Simulation summary

SrLa2Te2F4 [I4/mmm, no. 139] by optPBE-vdW => unit cell volume (18 atoms) 390.4 Å³
Ga3In2Bi3Sb2 [C2, no. 5] by r²SCAN => volume of the conventional unit cell (Z = 2) 662.1 Å³
ZrPdSb [Pnma, no. 62] by GGA-PBEsol => volume of the unit cell 230.4 Å³, number of atoms in the cell 12
CuSeO4 [Cmcm, no. 63] by PET-OMat-S (machine-learned potential) => conventional cell volume 304.8 Å³, number of atoms in the cell 24
CaO2 [Immm] by r²SCAN => unit cell volume (Z = 2) 76.84 Å³, volume per atom 12.81 Å³
Ti4Pt2O [Fd-3m, no. 227] by r²SCAN => cell volume V (Z = 16) 1598 Å³, volume per atom 14.27 Å³
In2Ga2AlSb5 [Imm2, no. 44] by PET-OMAD-S+D3(BJ) (machine-learned potential) => unit cell volume 597.2 Å³, number of formula units Z 2, volume per atom 29.86 Å³
SnC [Imm2] by PET-MAD-S 1.6 (machine-learned potential) => volume of the unit cell (Z = 6) 192.5 Å³
CaYC4 [Cmmm, no. 65] by HSE => unit-cell volume 174.2 Å³, number of atoms in the cell 12
K2CdGeS4 [I-4, no. 82] by HSE => unit cell volume (16 atoms) 441.6 Å³
Nb2IrCo [R-3m, no. 166] by r²SCAN => unit-cell volume (hexagonal axes) 187.8 Å³, number of atoms in the cell 12
GaTaC2 [P3m1] by revPBE => unit-cell volume 170.6 Å³, number of formula units Z 3